Task: estimate the r²SCAN + SOC result for conduction-band electrons in BiB2O4F in P3_2, No. 145.
Answer: maximum S²σ/τ at room temperature 6.6 ×10¹⁰ W/(m K² s), maximum S²σ/τ at 600 K 7.7 ×10¹⁰ W/(m K² s) and maximum S²σ/τ at 900 K 8.2 ×10¹⁰ W/(m K² s)

Q: What does HSE06 + SOC give for p-type conduction in ZnMg3O4 in Cmmm, No. 65?
A: The maximum S²σ/τ at room temperature is 57 ×10¹⁰ W/(m K² s), the maximum S²σ/τ at 600 K is 81 ×10¹⁰ W/(m K² s) and the maximum S²σ/τ at 900 K is 91 ×10¹⁰ W/(m K² s).

Q: What does r²SCAN + SOC give for p-type conduction in spinel MgY2S4?
A: The largest ratio of power factor to scattering time at room temperature with a thermopower of at least 100 μV/K in magnitude is 13 ×10¹⁰ W/(m K² s).

Task: estimate the r²SCAN + SOC result for conduction-band electrons in Na2Ba2B10O19H2 in C2, No. 5.
Answer: maximum S²σ/τ at room temperature 3.3 ×10¹⁰ W/(m K² s), maximum S²σ/τ at 600 K 8.8 ×10¹⁰ W/(m K² s) and maximum S²σ/τ at 900 K 14 ×10¹⁰ W/(m K² s)

Q: What does HSE06 + SOC give for p-type conduction in AgYSi in P-62m, No. 189?
A: The maximum S²σ/τ at room temperature is 7.4 ×10¹⁰ W/(m K² s), the maximum S²σ/τ at 600 K is 15 ×10¹⁰ W/(m K² s) and the maximum S²σ/τ at 900 K is 21 ×10¹⁰ W/(m K² s).

Task: estimate the r²SCAN + SOC result for conduction-band electrons in Ba3Si2As4 in C2/c, No. 15 (remark: The undoped crystal's own electrons and holes change the coefficient by 10 μV/K or more up to 10¹⁸ per cm³ at 900 K, and the second set's often at heavier doping and lower temperature too. Those values hang on the gap, and on giving electrons and holes the same relaxation time. r2SCAN usually makes a gap too narrow. HSE06 gives these bands a gap of 1.32 eV).
Answer: maximum S²σ/τ at room temperature 8.3 ×10¹⁰ W/(m K² s), maximum S²σ/τ at 600 K 23 ×10¹⁰ W/(m K² s) and maximum S²σ/τ at 900 K 35 ×10¹⁰ W/(m K² s)

Q: What does r²SCAN + SOC give for p-type conduction in Bi6TeO12 in R-3, No. 148?
A: The maximum S²σ/τ at room temperature is 13 ×10¹⁰ W/(m K² s), the maximum S²σ/τ at 600 K is 22 ×10¹⁰ W/(m K² s) and the maximum S²σ/τ at 900 K is 25 ×10¹⁰ W/(m K² s).

Task: estimate the HSE06 + SOC result for conduction-band electrons in HfGe2O6 in C2/c, No. 15.
Answer: maximum S²σ/τ at room temperature 3.1 ×10¹⁰ W/(m K² s), maximum S²σ/τ at 600 K 8.7 ×10¹⁰ W/(m K² s) and maximum S²σ/τ at 900 K 16 ×10¹⁰ W/(m K² s)

Q: What does r²SCAN + SOC give for holes in Ca5Al2Sb6 in Pbam (remark: The undoped crystal's own electrons and holes change the coefficient by 10 μV/K or more up to 10¹⁹ per cm³ at 600 K and up to 10²⁰ at 900 K, and the second set's often at heavier doping and lower temperature too. Those values hang on the gap, and on giving electrons and holes the same relaxation time. r2SCAN usually makes a gap too narrow. HSE06 gives these bands a gap of 0.55 eV)?
A: The maximum S²σ/τ at room temperature is 11 ×10¹⁰ W/(m K² s), the maximum S²σ/τ at 600 K is 19 ×10¹⁰ W/(m K² s) and the maximum S²σ/τ at 900 K is 23 ×10¹⁰ W/(m K² s).

Q: What does r²SCAN + SOC give for conduction-band electrons in LaGeBO5 (lanthanum borogermanate) in P3_1, No. 144?
A: The maximum S²σ/τ at room temperature is 2.8 ×10¹⁰ W/(m K² s), the maximum S²σ/τ at 600 K is 4.8 ×10¹⁰ W/(m K² s) and the maximum S²σ/τ at 900 K is 5.0 ×10¹⁰ W/(m K² s).

Task: estimate the r²SCAN + SOC result for electrons in AgPF6 in Fm-3m.
Answer: maximum S²σ/τ at room temperature 3.4 ×10¹⁰ W/(m K² s), maximum S²σ/τ at 600 K 9.4 ×10¹⁰ W/(m K² s) and maximum S²σ/τ at 900 K 17 ×10¹⁰ W/(m K² s)

Task: estimate the r²SCAN + SOC result for conduction-band electrons in Ti4Ca3SrO12 in Pm, No. 6.
Answer: maximum S²σ/τ at room temperature 23 ×10¹⁰ W/(m K² s), maximum S²σ/τ at 600 K 60 ×10¹⁰ W/(m K² s) and maximum S²σ/τ at 900 K 92 ×10¹⁰ W/(m K² s)